Computed values

Compound  Symmetry  Theory  net spin moment [Bohr magnetons per atom]
Hg₂NpO₄  #2  r2SCAN+rVV10  0.00